## orthorhombic CsSiBO4 [Pnma, No. 62]
r2SCAN0 results
conventional cell volume (28 atoms): 372.4 Å³

## rhombohedral ordered Ga0.6Al0.4P0.8As0.2 [R3m, No. 160]
SevenNet-0 (machine-learned potential) results
conventional cell volume (hexagonal axes): 639.9 Å³
number of atoms in the cell: 30

## rhombohedral Co3Ni2AgIn2 [R3m, No. 160]
DFT-PBEsol results
conventional cell volume (hexagonal axes): 322.9 Å³
number of atoms in the cell: 24

## orthorhombic NaFeSiF7 [Imma, No. 74]
DFT-r2SCAN results
conventional cell volume: 535.2 Å³
number of atoms in the cell: 40
volume per atom: 13.38 Å³

## tetragonal HfPt2Si2 [I4/mmm, No. 139]
DFT-HSE06 results
conventional cell volume: 159.2 Å³
number of atoms in the cell: 10

## CaFe2O4-type SrY2O4
DFT-r2SCAN results
conventional cell volume: 409.6 Å³
number of atoms in the cell: 28

## tetragonal AlB2P2As [I-4m2, No. 119]
r2SCAN+D4 results
conventional cell volume (12 atoms): 179.4 Å³
volume per atom: 14.95 Å³

## tetragonal Pb4Ga4GeS12 [P-421c, No. 114]
r2SCAN+D3 results
conventional cell volume: 982.8 Å³
number of formula units Z: 2

## hexagonal Lu2Co15Ru2 [P63/mmc, No. 194]
DFT-r2SCAN results
conventional cell volume: 482.6 Å³
number of formula units Z: 2

## monoclinic PdSnSeS2 [C2/m, No. 12]
r2SCAN+rVV10 results
conventional cell volume (Z = 4): 487.9 Å³
volume per atom: 24.39 Å³

## Ta2Al [I4/mmm]
DFT-HSE06 results
conventional cell volume (Z = 2): 104.1 Å³

## tetragonal ZrTaSi [I4/mmm, No. 139]
DFT-r2SCAN results
conventional cell volume (Z = 4): 217.8 Å³

## rhombohedral LaH2Br [R-3m, No. 166]
PET-MAD-S 1.6+D3(BJ) (machine-learned potential) results
conventional cell volume (hexagonal axes, Z = 6): 444.8 Å³

## monoclinic ordered Si0.5Ge0.5 [Cm, No. 8]
PET-OMat-S (machine-learned potential) results
conventional cell volume (12 atoms): 263.4 Å³
volume per atom: 21.95 Å³

## orthorhombic SnZrS3 [Pnma, No. 62]
PET-OMAD-S (machine-learned potential) results
conventional cell volume: 462.2 Å³
number of atoms in the cell: 20

## monoclinic Ti8CN2 [C2/m, No. 12]
DFT-r2SCAN results
conventional cell volume: 300.1 Å³
number of formula units Z: 2

## rhombohedral Y2Th2O7 [R-3m, No. 166]
DFT-r2SCAN results
conventional cell volume (hexagonal axes): 467.9 Å³
number of atoms in the cell: 33

## monoclinic Rb3NiCl5 [C2/m, No. 12]
r2SCAN+U results
conventional cell volume (36 atoms): 1104 Å³
volume per atom: 30.67 Å³

## monoclinic Cu10W8O29 [C2/m, No. 12]
DFT-HSE06 results
conventional cell volume: 1274 Å³
number of formula units Z: 2

## tetragonal UNb3 [P4/nmm, No. 129]
DFT-r2SCAN results
conventional cell volume (Z = 2): 148.6 Å³

## perovskite KZnF3 [Pm-3m, No. 221]
PET-OMat-S (machine-learned potential) results
conventional cell volume: 70.48 Å³
number of atoms in the cell: 5
volume per atom: 14.10 Å³

## orthorhombic La2PdCu [Amm2, No. 38]
PET-OMAD-S (machine-learned potential) results
remark: doubtful: it relaxed to a cell whose proportions differ from the given one's by over 8%
conventional cell volume (Z = 2): 192.3 Å³

## monoclinic Rh3Ru5 [P2/m, No. 10]
SevenNet-0 (machine-learned potential) results
conventional cell volume: 112.3 Å³
number of atoms in the cell: 8

## orthorhombic AuGaGeTe4 [Ama2, No. 40]
DFT-PBE results
conventional cell volume: 909.9 Å³
number of atoms in the cell: 28

## Zr2RuGe2 [P4/mbm]
MACE-MPA-0 (machine-learned potential) results
remark: doubtful: it relaxed to a cell whose proportions differ from the given one's by over 8%
conventional cell volume (10 atoms): 175.0 Å³

## VWIrAu [Pmmm]
MS0 results
conventional cell volume: 58.06 Å³
number of atoms in the cell: 4

## monoclinic Ag2Cu3NiSn2 [Pm, No. 6]
PET-OMat-S (machine-learned potential) results
conventional cell volume (8 atoms): 127.0 Å³
volume per atom: 15.88 Å³

## hexagonal Mg2Ir3Ge [P63/mmc, No. 194]
DFT-r2SCAN results
conventional cell volume: 191.0 Å³
number of formula units Z: 2
volume per atom: 15.92 Å³

## W5Si3-type V5Si3
r2SCAN+D4 results
conventional cell volume (Z = 4): 407.4 Å³
volume per atom: 12.73 Å³

## rhombohedral SrPdGe2 [R-3m, No. 166]
DFT-r2SCAN results
conventional cell volume (hexagonal axes): 264.0 Å³
number of formula units Z: 3

## CdI2-type CoBr2
DFT-r2SCAN results
conventional cell volume: 77.10 Å³
number of atoms in the cell: 3

## ZnBeSi2N4 [P21]
DFT-HSE06 results
conventional cell volume: 148.8 Å³
number of atoms in the cell: 16